DFT results

crystal  space group  method  result
CaPdIn<sub>3</sub>  I4mm  DFT (r2SCAN)  convex hull distance ΔE<sub>hull</sub> 81 meV/atom; E<sub>coh</sub> per atom 3.21 eV atom⁻¹; N(E<sub>F</sub>) 0.45 per eV per atom; bare electronic specific heat coefficient γ 5.35 mJ/(mol K²); density ρ 6.65 g/cm^3
La<sub>2</sub>Ni<sub>3</sub>RuGe<sub>4</sub>  P-4m2  DFT (r2SCAN)  convex hull distance ΔE<sub>hull</sub> 5 meV/atom; E<sub>coh</sub> per atom 5.07 eV atom⁻¹; N(E<sub>F</sub>) 0.43 per eV per atom; bare electronic specific heat coefficient γ 10.1 mJ/(mol K²); density ρ 8.09 g/cm^3
BaScV<sub>2</sub>O<sub>8</sub>  P-3m1  DFT (r2SCAN)  convex hull distance ΔE<sub>hull</sub> 123 meV/atom; E<sub>coh</sub> per atom 6.02 eV atom⁻¹; N(E<sub>F</sub>) 0.46 per eV per atom; bare electronic specific heat coefficient γ 13.0 mJ/(mol K²); density ρ 3.45 g/cm^3
Y<sub>2</sub>RuSi  P2<sub>1</sub>/m  DFT (r2SCAN)  convex hull distance ΔE<sub>hull</sub> 72 meV/atom; E<sub>coh</sub> per atom 5.44 eV atom⁻¹; N(E<sub>F</sub>) 0.58 per eV per atom; bare electronic specific heat coefficient γ 5.48 mJ/(mol K²); density ρ 5.80 g/cm^3
Y2Ni4Ga3Ge  P-4m2  DFT (r2SCAN)  convex hull distance ΔE<sub>hull</sub> 35 meV/atom; E<sub>coh</sub> per atom 4.54 eV atom⁻¹; N(E<sub>F</sub>) 0.51 per eV per atom; bare electronic specific heat coefficient γ 12.1 mJ/(mol K²); density ρ 7.23 g/cm^3
Rb<sub>2</sub>CrAs<sub>2</sub>  Ibam  r2SCAN+rVV10  convex hull distance ΔE<sub>hull</sub> 46 meV/atom; E<sub>coh</sub> per atom 2.77 eV atom⁻¹; N(E<sub>F</sub>) 0.69 per eV per atom; bare electronic specific heat coefficient γ 8.20 mJ/(mol K²); density ρ 3.85 g/cm^3
Fe<sub>2</sub>Ni  C2/m  DFT (r2SCAN)  convex hull distance ΔE<sub>hull</sub> 38 meV/atom; E<sub>coh</sub> per atom 4.70 eV atom⁻¹; N(E<sub>F</sub>) 0.59 per eV per atom; bare electronic specific heat coefficient γ 4.17 mJ/(mol K²); density ρ 8.21 g/cm^3
Ni<sub>6</sub>RuGa  Fmmm  DFT (r2SCAN)  convex hull distance ΔE<sub>hull</sub> 83 meV/atom; E<sub>coh</sub> per atom 4.69 eV atom⁻¹; N(E<sub>F</sub>) 0.88 per eV per atom; bare electronic specific heat coefficient γ 16.64 mJ/(mol K²); density ρ 9.58 g/cm^3
Rh<sub>2</sub>CuZn  P4/mmm  DFT (r2SCAN)  convex hull distance ΔE<sub>hull</sub> 67 meV/atom; E<sub>coh</sub> per atom 4.21 eV atom⁻¹; N(E<sub>F</sub>) 0.77 per eV per atom; bare electronic specific heat coefficient γ 7.28 mJ/(mol K²); density ρ 10.67 g/cm^3
SrZnIn  P-6m2  DFT (r2SCAN)  convex hull distance ΔE<sub>hull</sub> 20 meV/atom; E<sub>coh</sub> per atom 2.32 eV atom⁻¹; N(E<sub>F</sub>) 0.44 per eV per atom; bare electronic specific heat coefficient γ 3.12 mJ/(mol K²); density ρ 5.41 g/cm^3
TaV<sub>2</sub>Pd<sub>8</sub>  C2/m  DFT (r2SCAN)  convex hull distance ΔE<sub>hull</sub> 37 meV/atom; E<sub>coh</sub> per atom 4.89 eV atom⁻¹; N(E<sub>F</sub>) 0.74 per eV per atom; bare electronic specific heat coefficient γ 19.2 mJ/(mol K²); density ρ 11.51 g/cm^3; formation energy with SOC -0.330 eV atom⁻¹
CrSnTe<sub>3</sub>  R-3  r2SCAN+rVV10  convex hull distance ΔE<sub>hull</sub> 83 meV/atom; E<sub>coh</sub> per atom 3.21 eV atom⁻¹; N(E<sub>F</sub>) 0.46 per eV per atom; bare electronic specific heat coefficient γ 5.40 mJ/(mol K²); density ρ 6.25 g/cm^3; formation energy with SOC -0.259 eV atom⁻¹
YIrSn2  Cmcm  DFT (r2SCAN)  convex hull distance ΔE<sub>hull</sub> 33 meV/atom; E<sub>coh</sub> per atom 5.13 eV atom⁻¹; N(E<sub>F</sub>) 0.41 per eV per atom; bare electronic specific heat coefficient γ 3.88 mJ/(mol K²); density ρ 9.85 g/cm^3; formation energy with SOC -0.678 eV atom⁻¹
La4SbTe3  Cmmm  r2SCAN+rVV10  convex hull distance ΔE<sub>hull</sub> 0.0 meV/atom; E<sub>coh</sub> per atom 5.19 eV atom⁻¹; N(E<sub>F</sub>) 0.54 per eV per atom; bare electronic specific heat coefficient γ 10.16 mJ/(mol K²); density ρ 6.47 g/cm^3; formation energy with SOC -1.784 eV atom⁻¹
Sc<sub>2</sub>FeSn<sub>6</sub>  Cmmm  DFT (r2SCAN)  convex hull distance ΔE<sub>hull</sub> 68 meV/atom; E<sub>coh</sub> per atom 3.84 eV atom⁻¹; N(E<sub>F</sub>) 0.35 per eV per atom; bare electronic specific heat coefficient γ 7.47 mJ/(mol K²); density ρ 6.90 g/cm^3; formation energy with SOC -0.247 eV atom⁻¹
Sc2MnC2  C2/m  DFT (r2SCAN)  convex hull distance ΔE<sub>hull</sub> 24 meV/atom; E<sub>coh</sub> per atom 5.79 eV atom⁻¹; N(E<sub>F</sub>) 0.29 per eV per atom; bare electronic specific heat coefficient γ 3.45 mJ/(mol K²); density ρ 4.11 g/cm^3
RuPd<sub>3</sub>Pt<sub>12</sub>  P4/mmm  DFT (r2SCAN)  convex hull distance ΔE<sub>hull</sub> 9 meV/atom; E<sub>coh</sub> per atom 5.44 eV atom⁻¹; N(E<sub>F</sub>) 1.47 per eV per atom; bare electronic specific heat coefficient γ 55.5 mJ/(mol K²); density ρ 18.94 g/cm^3; formation energy with SOC -0.020 eV atom⁻¹
Ba<sub>10</sub>Ge<sub>7</sub>O<sub>3</sub>  P-6m2  DFT (r2SCAN)  convex hull distance ΔE<sub>hull</sub> 46 meV/atom; E<sub>coh</sub> per atom 4.09 eV atom⁻¹; N(E<sub>F</sub>) 0.37 per eV per atom; bare electronic specific heat coefficient γ 17.4 mJ/(mol K²); density ρ 5.21 g/cm^3
V<sub>2</sub>NiPd<sub>6</sub>  Fmmm  DFT (r2SCAN)  convex hull distance ΔE<sub>hull</sub> 9 meV/atom; E<sub>coh</sub> per atom 4.53 eV atom⁻¹; N(E<sub>F</sub>) 0.70 per eV per atom; bare electronic specific heat coefficient γ 14.76 mJ/(mol K²); density ρ 10.46 g/cm^3
CeNp<sub>5</sub>P<sub>6</sub>  C2/m  DFT (r2SCAN)  convex hull distance ΔE<sub>hull</sub> 0.0 meV/atom; E<sub>coh</sub> per atom 5.43 eV atom⁻¹; N(E<sub>F</sub>) 0.41 per eV per atom; bare electronic specific heat coefficient γ 11.4 mJ/(mol K²); density ρ 8.59 g/cm^3
Sr<sub>2</sub>Cu<sub>16</sub>Zn  R3m  DFT (r2SCAN)  convex hull distance ΔE<sub>hull</sub> 23 meV/atom; E<sub>coh</sub> per atom 3.58 eV atom⁻¹; N(E<sub>F</sub>) 0.30 per eV per atom; bare electronic specific heat coefficient γ 13.3 mJ/(mol K²); density ρ 7.74 g/cm^3
Y<sub>2</sub>Ir<sub>2</sub>Al  C2/c  DFT (r2SCAN)  convex hull distance ΔE<sub>hull</sub> 8 meV/atom; E<sub>coh</sub> per atom 6.21 eV atom⁻¹; N(E<sub>F</sub>) 0.60 per eV per atom; bare electronic specific heat coefficient γ 7.05 mJ/(mol K²); density ρ 9.61 g/cm^3; formation energy with SOC -0.980 eV atom⁻¹
Bi<sub>2</sub>ScO<sub>6</sub>  P321  DFT (r2SCAN)  convex hull distance ΔE<sub>hull</sub> 81 meV/atom; E<sub>coh</sub> per atom 4.57 eV atom⁻¹; N(E<sub>F</sub>) 0.22 per eV per atom; bare electronic specific heat coefficient γ 4.59 mJ/(mol K²); density ρ 7.68 g/cm^3; formation energy with SOC -1.616 eV atom⁻¹
FeNi<sub>5</sub>Pd<sub>12</sub>  Cmmm  DFT (r2SCAN)  convex hull distance ΔE<sub>hull</sub> 2 meV/atom; E<sub>coh</sub> per atom 4.34 eV atom⁻¹; N(E<sub>F</sub>) 0.72 per eV per atom; bare electronic specific heat coefficient γ 30.8 mJ/(mol K²); density ρ 10.96 g/cm^3
Ga<sub>8</sub>Al  I4/mmm  DFT (r2SCAN)  convex hull distance ΔE<sub>hull</sub> 151 meV/atom; E<sub>coh</sub> per atom 2.77 eV atom⁻¹; N(E<sub>F</sub>) 0.36 per eV per atom; bare electronic specific heat coefficient γ 7.65 mJ/(mol K²); density ρ 6.04 g/cm^3
TiVTe<sub>4</sub>  C2/m  r2SCAN+rVV10  convex hull distance ΔE<sub>hull</sub> 48 meV/atom; E<sub>coh</sub> per atom 3.95 eV atom⁻¹; N(E<sub>F</sub>) 0.46 per eV per atom; bare electronic specific heat coefficient γ 6.48 mJ/(mol K²); density ρ 6.34 g/cm^3; formation energy with SOC -0.639 eV atom⁻¹
Pd12Cu3Ga  P4/mmm  DFT (r2SCAN)  convex hull distance ΔE<sub>hull</sub> 27 meV/atom; E<sub>coh</sub> per atom 4.14 eV atom⁻¹; N(E<sub>F</sub>) 1.02 per eV per atom; bare electronic specific heat coefficient γ 38.6 mJ/(mol K²); density ρ 11.19 g/cm^3
PrCo₂Al₈  Pbam, #55  DFT (r2SCAN)  convex hull distance ΔE<sub>hull</sub> 0.0 meV/atom; N(E<sub>F</sub>) 0.36 per eV per atom; bare electronic specific heat coefficient γ 9.3 mJ/(mol K²); density ρ 4.45 g/cm^3
YGa<sub>2</sub>Bi  P4/mmm  DFT (r2SCAN)  convex hull distance ΔE<sub>hull</sub> 166 meV/atom; E<sub>coh</sub> per atom 3.44 eV atom⁻¹; N(E<sub>F</sub>) 0.27 per eV per atom; bare electronic specific heat coefficient γ 2.60 mJ/(mol K²); density ρ 7.86 g/cm^3; formation energy with SOC -0.401 eV atom⁻¹
K<sub>2</sub>Ni<sub>2</sub>CrSe<sub>4</sub>  C2/m  DFT (r2SCAN)  convex hull distance ΔE<sub>hull</sub> 43 meV/atom; E<sub>coh</sub> per atom 3.56 eV atom⁻¹; N(E<sub>F</sub>) 0.27 per eV per atom; bare electronic specific heat coefficient γ 5.67 mJ/(mol K²); density ρ 4.67 g/cm^3
BaNiZrS₃  Cmcm, #63  DFT (r2SCAN)  convex hull distance ΔE<sub>hull</sub> 17 meV/atom; E<sub>coh</sub> per atom 5.31 eV atom⁻¹; N(E<sub>F</sub>) 0.13 per eV per atom; bare electronic specific heat coefficient γ 1.80 mJ/(mol K²); density ρ 5.13 g/cm^3
Ca3RhP2  Pnma  DFT (r2SCAN)  convex hull distance ΔE<sub>hull</sub> 65 meV/atom; E<sub>coh</sub> per atom 4.21 eV atom⁻¹; N(E<sub>F</sub>) 0.30 per eV per atom; bare electronic specific heat coefficient γ 4.20 mJ/(mol K²); density ρ 3.53 g/cm^3